1. SrCaRuH6 (F-43m): r2SCAN meta-GGA first-stage gravimetric H2 release capacity 1.29 %
2. Cd4Al6MoO16 (I-43m): r2SCAN meta-GGA ΔE(VB1–VB2) 0.00 eV
3. Sr6Bi2SbI3 (C2/m): r2SCAN+rVV10 absolute value of eQV_zz/h at the antimony nucleus 79.0 MHz, highest Sb NQR frequency 23.7 MHz
4. Y3Sc3ReTe2 (P-62m): r2SCAN meta-GGA (ρλ)_max (worst transport axis) 46.1 ×10⁻¹⁶ Ω m²
5. amorphous Hf67Y33 oxynitride with 28% N: r2SCAN+rVV10 (remark: a learned potential made the glass) cv (harmonic, 100 K) 0.127 J g⁻¹ K⁻¹, cv (harmonic, 150 K) 0.186 J g⁻¹ K⁻¹, cv (harmonic, 200 K) 0.232 J g⁻¹ K⁻¹, cv (harmonic, 250 K) 0.265 J g⁻¹ K⁻¹, cv (harmonic, 300 K) 0.290 J g⁻¹ K⁻¹, cv (harmonic, 400 K) 0.320 J g⁻¹ K⁻¹
6. Ca2Pt3InSi4 (P-4m2): r2SCAN meta-GGA bandwidth of hyperbolic dispersion 0.00 eV, absorptive part ε2 of the interband dielectric function averaged from 800 to 2500 nm 26
7. amorphous C52H37Si11 at 1.723 g/cm³: r2SCAN+rVV10 (remark: a learned potential made the glass; this method failed its lab check; its conductivities tend to be low) Allen-Feldman thermal conductivity at 300 K 0.697 W m-1 K-1, 300 K thermal diffusivity 0.418 mm²/s
8. Cs2CeCd3F12 (R-3m): r2SCAN meta-GGA NN Ce–F separation 2.16 Å, NN Cd–F separation 2.18 Å, NN Cs–F separation 3.07 Å